Calculated properties

| Crystal | Symmetry | Method | Result |
|---|---|---|---|
| AlGeO5Y | Pbam, #55 | r2SCAN | volume of the conventional unit cell (Z = 4) 338.6 Å³ |
| Ga4AlP4Sb | Cm | HSE06 | volume of the conventional unit cell 438.4 Å³; number of atoms in the cell 20; volume per atom 21.92 Å³ |
| HgIn4P4S | R3m, #160 | r²SCAN+rVV10 | volume of the conventional unit cell (hexagonal axes) 765.3 Å³; number of atoms in the cell 30 |
| PbGe3 | R-3m | HSEsol | volume of the conventional unit cell (hexagonal axes) 632.4 Å³; number of formula units Z 6; volume per atom 26.35 Å³ |
| Bi4S5Te | C2/m | HSE03 | volume of the conventional unit cell 639.7 Å³; number of formula units Z 2 |
| AlAs3Ga2 | Cm, #8 | MACE-MPA-0 (machine-learned potential) | volume of the conventional unit cell (Z = 4) 567.7 Å³ |
| CoF6Sc | R-3, #148 | PBE0 | volume of the conventional unit cell (hexagonal axes, Z = 3) 356.6 Å³ |
| Hf2O9Pb3Sn | P3m1, #156 | MACE-MPA-0 (machine-learned potential) | volume of the conventional unit cell 218.1 Å³; number of atoms in the cell 15 |